We ran r2SCAN on orthorhombic GaIrO4 (gallium iridium oxide) (space group Cmmm) and found that its volume of the unit cell (12 atoms) is 124.6 Å³ and its volume per atom is 10.38 Å³.

We ran BLYP on LiScSTe (space group Pmm2) and found that its volume of the unit cell (4 atoms) is 96.22 Å³ and its volume per atom is 24.06 Å³.

We ran PBEsol on orthorhombic FeRu3Ga12 intermetallic (space group Amm2) and found that its volume of the unit cell (Z = 2) is 539.6 Å³.

We ran PET-OMAD-S (machine-learned potential) on trigonal Y3MgTl2 intermetallic (space group P-3m1) and found that its volume of the unit cell (Z = 1) is 155.8 Å³ and its volume per atom is 25.96 Å³.

When tetragonal ordered Mg0.8Zn0.2Se (space group I-4m2) is calculated with PBEsol+U, the volume of the unit cell (20 atoms) is 505.5 Å³ and the volume per atom is 25.27 Å³.

We ran r2SCAN on monoclinic Ba2AlGe2 (barium aluminum germanide) (space group C2/m) and found that its volume of the unit cell (20 atoms) is 679.8 Å³.

When HfGe3 (space group Cmcm) is calculated with r2SCAN, the volume of the unit cell (Z = 4) is 311.4 Å³.

When cubic BaSrLaFeO6 (space group F-43m) is calculated with MACE-MPA-0 (machine-learned potential) (remark: not the ground state), the volume of the unit cell (Z = 4) is 597.2 Å³.

When monoclinic Mg4ZnCdS6 (magnesium zinc cadmium sulfide) (space group C2/m) is calculated with LDA, the volume of the unit cell (Z = 2) is 413.9 Å³.

When Cd2OS (space group Cm) is calculated with PBEsol, the volume of the unit cell (16 atoms) is 316.3 Å³.

When trigonal Na3PtAu11Pb3 intermetallic (space group P3m1) is calculated with r2SCAN, the volume of the unit cell (18 atoms) is 371.0 Å³.

We ran TM on As5AlN3P3 (space group P3m1) and found that its volume of the unit cell (12 atoms) is 234.9 Å³ and its volume per atom is 19.58 Å³.

We ran PBEsol on monoclinic MgZnO2 (magnesium zinc oxide) (space group C2/m) and found that its volume of the unit cell is 152.5 Å³, its number of formula units Z is 4 and its volume per atom is 9.530 Å³.

We ran Stillinger-Weber (force field) on tetragonal ordered CdSe0.5Te0.5 (space group I-42d) and found that its volume of the unit cell (16 atoms) is 491.1 Å³.

When triclinic Fe2OsAl2Si3 (iron osmium aluminum silicide) (space group P-1) is calculated with r2SCAN, the volume of the unit cell (Z = 2) is 205.0 Å³.

When orthorhombic Ba3NiO4 (barium nickel oxide) (space group Immm) is calculated with r²SCAN+U+rVV10, the volume of the unit cell (Z = 2) is 277.1 Å³.

We ran HSE06 on Pd7In (space group I4/mmm) and found that its volume of the unit cell (16 atoms) is 247.0 Å³.

When rhombohedral K2CeTe3O12 (space group R-3m) is calculated with r2SCAN, the volume of the unit cell (hexagonal axes, 54 atoms) is 875.3 Å³ and the volume per atom is 16.21 Å³.

When cubic PdAgZnTl intermetallic (space group F-43m) is calculated with PET-OMat-S (machine-learned potential), the volume of the unit cell is 290.4 Å³, the number of formula units Z is 4 and the volume per atom is 18.15 Å³.

When tetragonal Y2IrPt3Ge4 (yttrium iridium platinum germanide) (space group P-4m2) is calculated with r2SCAN, the volume of the unit cell is 180.8 Å³ and the number of atoms in the cell is 10.

We ran LDA on wurtzite CdS (space group P63mc) and found that its volume of the unit cell (4 atoms) is 96.75 Å³ and its volume per atom is 24.19 Å³.

When rhombohedral AgCo intermetallic (space group R-3m) is calculated with PBEsol, the volume of the unit cell (hexagonal axes) is 82.29 Å³ and the number of formula units Z is 3.

When rhombohedral CuSc3O6 (copper scandium oxide) (space group R-3) is calculated with r2SCAN, the volume of the unit cell (hexagonal axes) is 678.6 Å³ and the number of atoms in the cell is 60.

When rhombohedral HgCdSeS (space group R3m) is calculated with r2SCAN, the volume of the unit cell (hexagonal axes, 12 atoms) is 328.4 Å³ and the volume per atom is 27.37 Å³.

We ran PBE on cubic TaSi (tantalum silicide) (space group Fm-3m) and found that its volume of the unit cell is 136.7 Å³ and its number of formula units Z is 4.

We ran r2SCAN on orthorhombic Ti3SnC (titanium tin carbide) (space group Cmcm) and found that its volume of the unit cell (Z = 4) is 308.4 Å³.

We ran PET-OMat-S (machine-learned potential) on monoclinic CsCoSe2 (cesium cobalt selenide) (space group C2/m) and found that its volume of the unit cell is 195.0 Å³ and its number of formula units Z is 2.

We ran B3LYP on erbium aluminum garnet (Er3Al5O12) and found that its volume of the unit cell (Z = 8) is 1736 Å³.

When rhombohedral Li2MnVF6 (lithium manganese vanadium fluoride) (space group R3) is calculated with r²SCAN+U, the volume of the unit cell (hexagonal axes, Z = 3) is 329.7 Å³.

We ran r2SCAN on stillwellite-type BaBAsO5 and found that its volume of the unit cell (24 atoms) is 330.5 Å³.

We ran PET-OMat-S (machine-learned potential) on Cd2HgS2Te (space group I-4m2) and found that its volume of the unit cell is 355.4 Å³, its number of formula units Z is 2 and its volume per atom is 29.61 Å³.

When rhombohedral In4Ga3N2As5 (space group R3m) is calculated with PBEsol, the volume of the unit cell (hexagonal axes) is 937.5 Å³ and the number of formula units Z is 3.